First-principles data

manganese mononitride (P6_3/mmc, hexagonal) by SevenNet-0 (machine-learned potential) (remark: not the ground state) => volume of the conventional unit cell (Z = 2) 34.73 Å³, volume per atom 8.682 Å³
InGa2Sb3 (P3m1, trigonal) by PET-OMat-S (machine-learned potential) => volume of the conventional unit cell 386.9 Å³, number of formula units Z 2
La4RuPt2 (Pbam, orthorhombic) by r²SCAN => volume of the conventional unit cell 400.0 Å³, number of formula units Z 2, volume per atom 28.57 Å³
hcp cesium by DFT-LDA => volume of the conventional unit cell (2 atoms) 202.7 Å³, volume per atom 101.3 Å³
Na4LiTe3 (I4/mcm) by r²SCAN+rVV10 => volume of the conventional unit cell 838.4 Å³, number of formula units Z 4
CaPd2AgZn2 (P-3m1) by HSE03 => volume of the conventional unit cell (Z = 1) 111.7 Å³
Ta2NbPd (P4/mmm) by r²SCAN => volume of the conventional unit cell (Z = 1) 68.24 Å³
NaLi5Zn3S6 (P31m, trigonal) by r²SCAN => volume of the conventional unit cell 258.9 Å³, number of atoms in the cell 15, volume per atom 17.26 Å³
molybdenum (Im-3m, cubic) by WC => volume of the conventional unit cell 30.91 Å³, number of atoms in the cell 2
fcc rhodium by r²SCAN => volume of the conventional unit cell 55.10 Å³, number of atoms in the cell 4
AlB2-type zirconium diboride by GAM => volume of the conventional unit cell (Z = 1) 29.19 Å³, volume per atom 9.731 Å³
Rb2LiFeMo3O12 (Pnma, orthorhombic) by r²SCAN+U => volume of the conventional unit cell (Z = 4) 1218 Å³
In5GaAlP7 (R3m, rhombohedral) by r²SCAN => volume of the conventional unit cell (hexagonal axes, Z = 3) 1014 Å³
IrNi3Ge2Si2 (Pm, monoclinic) by GGA-PBEsol => volume of the conventional unit cell 104.8 Å³, number of formula units Z 1
ordered Sn0.375Si0.625 (Pmm2, orthorhombic) by PET-OMAD-S (machine-learned potential) => volume of the conventional unit cell 198.9 Å³, number of atoms in the cell 8
silver oxide (Imma, orthorhombic) by GGA-PBEsol => volume of the conventional unit cell 190.1 Å³, number of atoms in the cell 12
Cs2AsCl5 (I4mm) by TPSS => volume of the conventional unit cell 606.4 Å³, number of atoms in the cell 16
La2CeO5 (R-3m, rhombohedral) by r²SCAN => volume of the conventional unit cell (hexagonal axes) 367.0 Å³, number of formula units Z 3
Ga3SbN2As2 (Pm) by r²SCAN => volume of the conventional unit cell (Z = 1) 154.3 Å³
Al3Cu2Ni (Imma, orthorhombic) by GGA-PBEsol => volume of the conventional unit cell (Z = 4) 345.2 Å³, volume per atom 14.38 Å³
GeOSe (P213) by r²SCAN => volume of the conventional unit cell (Z = 4) 177.6 Å³, volume per atom 14.80 Å³
CsRb2P7 (P4_1, tetragonal) by HSE => volume of the conventional unit cell 1343 Å³, number of formula units Z 4, volume per atom 33.58 Å³
Sr3Bi4 (Cmcm, orthorhombic) by r²SCAN => volume of the conventional unit cell (Z = 4) 1014 Å³
ZnCdW2Se8 (P2) by r²SCAN => volume of the conventional unit cell 272.1 Å³, number of formula units Z 1
Hf2NCl (P-6m2) by GGA-PBE => volume of the conventional unit cell (4 atoms) 59.19 Å³, volume per atom 14.80 Å³
Rb2CdZnBi2 (P-6m2, hexagonal) by LAK => volume of the conventional unit cell 245.0 Å³, number of atoms in the cell 6
orthorhombic lanthanum gallate by HSE => volume of the conventional unit cell 236.0 Å³, number of atoms in the cell 20, volume per atom 11.80 Å³
Fe2Ni4Al27 (P1, triclinic) by r²SCAN => volume of the conventional unit cell 979.4 Å³, number of formula units Z 2
CoPt3Ni2Ta3 (Imm2, orthorhombic) by GGA-PBEsol (remark: doubtful: the cell isn't fully relaxed) => volume of the conventional unit cell 267.8 Å³, number of atoms in the cell 18
HfTiV2O8 (Cmm2, orthorhombic) by AM05 => volume of the conventional unit cell 253.5 Å³, number of formula units Z 2
BeSiAs2 (Pmn2_1, orthorhombic) by SOGGA11 => volume of the conventional unit cell (8 atoms) 150.9 Å³
CuC2N2Se2 (P-1, triclinic) by rVV10 => volume of the conventional unit cell (Z = 1) 133.1 Å³